In$_4$BP$_2$As$_3$ in R3m, no. 160 was studied in r2SCAN, where its unit cell volume (hexagonal axes, 30 atoms) equals 736.4 Å³. W$_4$MoC$_5$ in Amm2, no. 38 was studied in PBEsol, where its unit cell volume equals 205.3 Å³ and its number of formula units Z equals 2. Al$_2$Te$_5$ in C2/m, no. 12 was studied in r2SCAN+rVV10, where its unit cell volume equals 454.9 Å³ and its number of formula units Z equals 2. Ac(OH)$_3$ in P6$_3$/m, no. 176 was studied in r2SCAN, where its unit cell volume equals 157.6 Å³ and its number of formula units Z equals 2. hcp columbium was studied in PET-MAD-S 1.6 (machine-learned potential), where its unit cell volume equals 37.31 Å³ and its number of atoms in the cell equals 2. Within r2SCAN, Ba$_3$SrTaNbO$_9$ in P3m1, no. 156 is found to have a unit cell volume (15 atoms) of 234.0 Å³. Within MACE-MPA-0 (machine-learned potential), MgV$_5$O$_{12}$ in C2, no. 5 is found to have a unit cell volume (36 atoms) of 514.5 Å³. Within PBEsol, K2AgVSe4 in Fddd is found to have a unit cell volume (64 atoms) of 1771 Å³. Within PET-OMAD-S+D3(BJ) (machine-learned potential), LiAgGa2Se4 in I-42m is found to have a unit cell volume of 360.7 Å³ and a number of formula units Z of 2. WPt$_5$ in P-62m, no. 189 was studied in EAM (force field), where its unit cell volume (6 atoms) equals 94.13 Å³ and its volume per atom equals 15.69 Å³. Within PBEsol, In$_2$AlN$_2$As in P3m1, no. 156 is found to have a unit cell volume (12 atoms) of 208.5 Å³. La2Al3Ge4 in Cmce was studied in r2SCAN, where its unit cell volume equals 749.9 Å³ and its number of formula units Z equals 4. cubic antiperovskite lithium oxide chloride was studied in r2SCAN+rVV10, where its unit cell volume equals 56.40 Å³ and its number of atoms in the cell equals 5. Within AM05, Cs2SnClI5 in I4mm is found to have a unit cell volume of 824.4 Å³ and a number of formula units Z of 2. CuPtAl2 in Pmmm was studied in mBEEF, where its unit cell volume equals 53.82 Å³ and its number of formula units Z equals 1. Within r2SCAN, Mg$_2$SSe in Pmmn, no. 59 is found to have a unit cell volume of 151.5 Å³ and a number of atoms in the cell of 8. Within PET-OMat-S (machine-learned potential), K$_2$Na$_2$Cd$_4$Bi$_3$As in I4mm, no. 107 is found to have a unit cell volume (24 atoms) of 764.8 Å³. Within r2SCAN, BAl$_3$SbAs$_3$ in P3m1, no. 156 is found to have a unit cell volume of 177.7 Å³ and a number of atoms in the cell of 8. hexagonal dieuropium trioxide was studied in r2SCAN, where its unit cell volume equals 71.70 Å³ and its number of atoms in the cell equals 5. Pt$_6$CdAl in P4/mmm, no. 123 was studied in r2SCAN-L, where its unit cell volume equals 126.2 Å³, its number of formula units Z equals 1 and its volume per atom equals 15.78 Å³. Within r2SCAN+rVV10, MgIn$_2$Br$_3$Cl in Immm, no. 71 is found to have a unit cell volume of 418.3 Å³, a number of atoms in the cell of 14 and a volume per atom of 29.88 Å³. BaPd$_2$Au in R-3m, no. 166 was studied in LDA, where its unit cell volume (hexagonal axes, Z = 3) equals 276.8 Å³. Within r2SCAN, CuInBi in F-43m, no. 216 is found to have a unit cell volume of 283.9 Å³ and a number of atoms in the cell of 12. Within r2SCAN, MgHf2Ti2 in Cmmm is found to have a unit cell volume (Z = 2) of 201.4 Å³.